{"compound": "LaMgCu2Ge2", "space_group": "P-3m1", "method": "DFT-r2SCAN", "real part of the dielectric function at 633 nm": 3.8, "imaginary dielectric function ε2(633 nm)": 15}
{"compound": "Cs3ZnCl5", "space_group": "I4/mcm", "method": "r2SCAN+rVV10", "rms atomic displacement of cesium per Cartesian direction at 298 K [Å]": 0.163, "rms atomic displacement of zinc per Cartesian direction at 298 K [Å]": 0.148, "rms atomic displacement of chlorine per Cartesian direction at 298 K [Å]": 0.175}
{"compound": "C₆H₈CoO₄", "space_group": "C2/c, No. 15", "method": "r2SCAN+rVV10", "centroid of the Co-projected phonon DOS [cm^-1]": 196, "centroid of the H-projected phonon DOS [cm^-1]": 1658, "centroid of the C-projected phonon DOS [cm^-1]": 866, "centroid of the O-projected phonon DOS [cm^-1]": 521}
{"compound": "CaCuSe₃Y", "space_group": "Cmcm, No. 63", "method": "r2SCAN with spin–orbit coupling", "Seebeck tensor component Saa at 600 K without doping [μV/K]": -561, "Seebeck tensor component Saa at 900 K without doping [μV/K]": -399, "Seebeck coefficient along b at zero doping and T = 600 K [μV/K]": -310, "Seebeck coefficient along b at zero doping and T = 900 K [μV/K]": -254, "intrinsic c-axis thermopower at 600 K [μV/K]": 341, "intrinsic c-axis thermopower at 900 K [μV/K]": 167}
{"compound": "As₂Pd₇Sb", "space_group": "I4/mmm, No. 139", "method": "DFT-r2SCAN", "bare plasma frequency ωpl [eV]": 4.34, "root mean square (RMS) electron velocity on the Fermi surface [×10⁵ m/s]": 4.90, "resistivity–mean free path product (ρλ) [×10⁻¹⁶ Ω m²]": 13.5, "lowest Drude plasma frequency [eV]": 2.21, "largest intraband plasma frequency [eV]": 5.08, "ρλ product along the best axis [×10⁻¹⁶ Ω m²]": 9.85}
{"compound": "MnWO4", "space_group": "P2/c", "method": "RPBE", "frequency of the highest optical mode at Γ with LO–TO splitting [cm^-1]": 806}
{"compound": "BaZrO₃ (BZO)", "space_group": "I4/mcm, No. 140", "system": "F atom occupying an O lattice site, site 4a at 0 0 0.25", "method": "DFT-HSE06", "remark": "further charges may be stable", "trap level Et − Ev (0/+) [eV]": 4.70, "trap depth Ec − Et (0/+) [eV]": 0.00}
{"compound": "Au₂Ga₂ScY", "space_group": "P3̄m1, No. 164", "method": "DFT-r2SCAN", "G [GPa]": 56.8, "Young's modulus (Y) [GPa]": 144, "Poisson's coefficient ν": 0.27, "ρ_calc [g/cc]": 9.45, "bulk modulus under hydrostatic loading [GPa]": 100, "Ranganathan–Ostoja-Starzewski anisotropy index": 0.40}